DFT results

[r²SCAN+rVV10] tetragonal KIn₂Br₃ in I4/mmm: volume of the conventional unit cell (12 atoms) = 421.2 Å³
[r²SCAN] B2 ScAl in Pm-3m: volume of the unit cell = 38.26 Å³, number of formula units Z = 1, volume per atom = 19.13 Å³
[PBE+U] Cd2MnWO6 in Fm-3m: unit cell volume = 511.6 Å³, number of atoms in the cell = 40
[revPBE] rhombohedral NaLiVBiO₆ in R3: unit cell volume (hexagonal axes, Z = 3) = 418.5 Å³, volume per atom = 13.95 Å³
[r²SCAN+D3(BJ)] Zr2Ti3VN8 in Cm: unit cell volume (28 atoms) = 282.2 Å³, volume per atom = 10.08 Å³
[GGA-PBEsol] rhombohedral In₃GaAs₄ in R3m: unit cell volume (hexagonal axes) = 644.4 Å³, number of formula units Z = 3
[BLYP] tetragonal Li₂ZnGeTe₄ in I4̄: unit cell volume = 523.3 Å³, number of atoms in the cell = 16
[EAM (force field)] L12 Pd₃Au in Pm3̄m: unit-cell volume = 61.09 Å³, number of atoms in the cell = 4, volume per atom = 15.27 Å³
[GGA-PBE] La2Co12As7 in P-6: conventional cell volume (Z = 1) = 294.6 Å³, volume per atom = 14.03 Å³
[r²SCAN] rhombohedral ScCu₄Si₂ in R3̄m: unit-cell volume (hexagonal axes) = 291.1 Å³, number of formula units Z = 3, volume per atom = 13.86 Å³
[GGA-PBEsol] Sr2TiNbO6 in I4/m: unit cell volume (Z = 2) = 247.2 Å³
[PET-OMat-S (machine-learned potential)] rhombohedral Ca₂Rh₃Cu in R3̄m: unit cell volume (hexagonal axes, 18 atoms) = 318.1 Å³